First-principles data

Q: What does r²SCAN give for ErAuIn (space group P-62m)?
A: The modulus of rigidity is 42.2 GPa, the E-modulus is 111 GPa, the Poisson coefficient is 0.31, the mass density is 12 g/cm^3, the modulus of hydrostatic compression is 95.6 GPa and the elastic anisotropy index Aᵁ is 2.3.

Task: estimate the r²SCAN result for Mg2ZnMoO6 (space group R3).
Answer: bulk elastic modulus 87 GPa

Q: What does r2SCAN+rVV10 give for rhombohedral Sr3P2O8(0001)/cubic AlP(110)?
A: The work per unit area to separate the interface into two free surfaces is 0.277 J/m2, the shortest interatomic distance across the interface is 3.21 angstrom and the dipole-induced potential shift at the interface is -0.514 eV.

Task: estimate the r²SCAN result for La4SiO8 (space group Pnma) (absolute temperature 600 K).
Answer: phonon frequency below which 50% of the heat is carried for a grain size of 100 nm 66 cm⁻¹ and phonon frequency below which 90% of the heat is carried for a grain size of 100 nm 318 cm⁻¹

Q: What does r²SCAN give for CaSeO4 (space group I4_1/amd)?
A: The hole effective mass mh* in the (001) plane is 3.2 m_e and the hole effective mass along c is 7.9 m_e.

Task: estimate the r2SCAN+rVV10 result for Li2C5O5·2H2O (space group C2/c) (remark: without LO-TO splitting).
Answer: highest optical phonon frequency at Γ 3554 cm⁻¹

Q: What does r²SCAN give for La2Pd4Sn3Bi (space group P-4m2)?
A: The minimum palladium–tin bond distance d_min is 2.61 angstrom, the minimum palladium–bismuth bond distance d_min is 2.75 angstrom and the minimum lanthanum–palladium bond distance d_min is 3.45 angstrom.

Q: What does r²SCAN give for In2O(PO4) (space group P-1) (absolute temperature 600 K)?
A: The cubic anharmonicity of the forces at classical thermal amplitudes as a percentage of the harmonic term is 19, the 100 × τ_4ph⁻¹/τ_total⁻¹ for heat-carrying modes is 16 and the percentage of lattice thermal conductivity from wave-like tunnelling is 21.

Q: What does r2SCAN+rVV10 with HSE06 band edges give for hexagonal Na3Sb(10-11) grown on tetragonal CuGaSe2(103)?
A: The VBO (Na3Sb relative to CuGaSe2) is 0.860 eV and the CBO (Na3Sb relative to CuGaSe2) is 0.384 eV.

Task: estimate the LDA result for Cs2V2Br5Cl (space group Amm2) (remark: not the ground state; doubtful: it includes the strain energy of another functional's geometry).
Answer: ΔHf -1.59 eV/atom

Task: estimate the r²SCAN result for Nd3Co13B2 (space group P6/mmm).
Answer: occupation n_5d per Nd atom 2.5, DOS-weighted average of E − EF over occupied Nd 5d states -2.86 eV, occupation n_3d per Co atom 7.8, DOS-weighted average of E − EF over occupied Co 3d states -2.57 eV, occupation n_2p per B atom 2.7 and DOS-weighted average of E − EF over occupied B 2p states -3.96 eV

Q: What does r²SCAN give for BaZn2Ga6 (space group P4/mmm)?
A: The absorption cross section per unit volume of a small sphere in water from 400 to 700 nm is 7.0 μm²/μm³ and the absorption cross section per unit volume of a small sphere in water from 700 to 1350 nm is 1.9 μm²/μm³.

Task: estimate the PBEsol + spin-orbit coupling result for TiW3 (space group P4/mmm).
Answer: root-mean-square Fermi velocity 0.57 ×10⁶ m/s, logarithmic average phonon frequency ω_log 19 meV, α²F(ω)/ω-weighted RMS phonon energy 23 meV, product λ⟨ω²⟩ of electron-phonon coupling strength and mean-square phonon energy 210 meV², phonon energy at 50% of the integrated e-ph coupling strength λ 18 meV and maximum phonon energy 37 meV

Q: What does r²SCAN give for Ca2AuSn (space group Fm-3m)?
A: The color coordinate L* is 79, the CIELAB a* is 3, the CIELAB b* is -1 and the chroma C* is 3.

Q: What does r2SCAN+D4 give for ErCl2(211) (space group F-43m)?
A: The E_surf is 0.48 J/m2.

Task: estimate the r2SCAN with HSE06 band edges result for a Li-for-Zn substitution in HgZn2S3 (space group Fdd2) (at (0, 0, 0.5) on Wyckoff site 8a, growth optimized to form this defect).
Answer: formation energy ΔEf with the Fermi level at the center of the bandgap 0.06 eV